DFT results

At the PBEsol level, C2Mg3N10Zr9 (P-3m1) shows a unit cell volume of 279.8 Å³ and a number of formula units Z of 1.
At the rVV10 level, Au4Br3IS4 (P1) shows a unit cell volume (12 atoms) of 319.3 Å³.
At the r2SCAN+D3(BJ) level, HfPt3S3Se5 (Pm) shows a unit cell volume of 258.3 Å³ and a number of atoms in the cell of 12.
According to r2SCAN, B2Hf3O (P3m1) has a unit cell volume (6 atoms) of 75.72 Å³.
At the r2SCAN level, Au4Pd4Sc (I4/mmm) shows a volume of the unit cell of 294.8 Å³ and a number of atoms in the cell of 18.
At the LDA level, vacancy-ordered double perovskite cesium hexachlorostannate shows a unit cell volume of 1007 Å³, a number of atoms in the cell of 36 and a volume per atom of 27.98 Å³.
At the r2SCAN level, O8Si3Ti (C2/m) shows a unit cell volume (Z = 2) of 202.0 Å³.
At the r2SCAN level, Ni3Rb2Se4 (Fddd) shows a volume of the unit cell (72 atoms) of 1796 Å³.
At the PBEsol level, CdO6TeTi (P312) shows a unit-cell volume (Z = 1) of 110.5 Å³ and a volume per atom of 12.28 Å³.
At the r2SCAN level, Sn4Ge9C3 (P3m1) shows a unit cell volume (16 atoms) of 338.3 Å³ and a volume per atom of 21.14 Å³.
At the r2SCAN+rVV10 level, CdLi2Se4Si (P2_1) shows a unit cell volume (Z = 2) of 382.6 Å³.
At the Stillinger-Weber (force field) level, Cd6S5Se (C222) shows a unit cell volume (24 atoms) of 607.0 Å³.
According to r2SCANh, CdCs2Te2 (Ibam) has a cell volume V of 924.4 Å³, a number of atoms in the cell of 20 and a volume per atom of 46.22 Å³.
According to MACE-MPA-0 (machine-learned potential), Ca2InO2P (I4/mmm) has a unit-cell volume (Z = 2) of 213.1 Å³.
According to PBE, tantalum pentoxide (Pbam) has a volume of the conventional unit cell (14 atoms) of 249.6 Å³.
At the PBE level, BP2Ru3Sc3 (P-62m) shows a unit cell volume of 128.0 Å³ and a number of atoms in the cell of 9.
At the HSE06 level, Cd2S2TeZn (I-4m2) shows a unit cell volume of 316.5 Å³ and a number of atoms in the cell of 12.
At the r2SCAN+rVV10 level, GaInN2 (R-3m) shows a unit cell volume (hexagonal axes) of 131.6 Å³ and a number of atoms in the cell of 12.
According to HSEsol, Au3H3La3P2Sb (R3) has a cell volume V (hexagonal axes, Z = 3) of 655.6 Å³.
At the MEAM (force field) level, AlCo2Ni (Fm-3m) shows a unit cell volume (Z = 4) of 179.8 Å³ and a volume per atom of 11.24 Å³.
According to SevenNet-0 (machine-learned potential), Ge3Ni2SnSr2 (Cm) has a unit cell volume (32 atoms) of 684.9 Å³.
According to r2SCAN, Ge5Si3 (R3m) has a cell volume V (hexagonal axes) of 521.1 Å³ and a number of atoms in the cell of 24.
According to WC, AsKNaRb (F-43m) has a unit-cell volume (16 atoms) of 531.1 Å³.
According to HISS+SOC, Cu2AuTe6 (P-31m) has a cell volume of 217.5 Å³, a number of atoms in the cell of 9 and a volume per atom of 24.17 Å³.
According to r2SCAN, YTh3As4 (Pm-3m) has a volume of the conventional unit cell (Z = 1) of 213.4 Å³ and a volume per atom of 26.67 Å³.
According to r2SCAN, NbPdSi (Pnma) has a unit cell volume (Z = 4) of 180.7 Å³ and a volume per atom of 15.06 Å³.
According to PBEsol, Ge2OS5Sn (P1) has a volume of the unit cell (9 atoms) of 204.3 Å³.
At the r2SCAN level, O20SbTi6Zr3 (P1) shows a unit cell volume of 652.8 Å³, a number of formula units Z of 2 and a volume per atom of 10.88 Å³.
According to PBEsol, Al2CdO2S2 (Imma) has a cell volume V (Z = 4) of 397.5 Å³.
At the r2SCAN level, BaIrRhSn2 (P4/nmm) shows a cell volume V of 233.9 Å³, a number of atoms in the cell of 10 and a volume per atom of 23.39 Å³.
At the PBE level, MnP-type platinum monogermanide (Pnma) shows a cell volume of 134.9 Å³ and a number of formula units Z of 4.
At the r2SCAN+SOC level, Ag3AlGaSr (P6_3/mmc) shows a unit-cell volume (Z = 2) of 248.3 Å³.